{"formula": "Ge₅Si₃", "sg": "R3m", "xc": "PBEsol", "cell volume (hexagonal axes) [Å³]": 518.5, "number of formula units Z": 3, "volume per atom [Å³]": 21.60}
{"formula": "ordered Ge₀.₂₅Si₀.₇₅", "sg": "P3m1", "xc": "PBEsol", "cell volume [Å³]": 164.9, "number of atoms in the cell": 8}